First-principles data

Q: What does EAM (force field) give for CoAgCu2 (space group P4/mmm, #123)?
A: The volume of the unit cell (4 atoms) is 53.56 Å³.

Q: What does r2SCAN meta-GGA give for Hf3Ru2 (space group P4/mmm, #123)?
A: The volume of the unit cell (10 atoms) is 178.8 Å³.

Task: estimate the DFT-LDA result for Cr3MnSi4 (space group R3, #146).
Answer: volume of the unit cell (hexagonal axes) 273.0 Å³, number of formula units Z 3 and volume per atom 11.38 Å³

Q: What does DFT (PBEsol) give for AgCu2Ga (space group P4/mmm)?
A: The volume of the unit cell (Z = 1) is 54.04 Å³.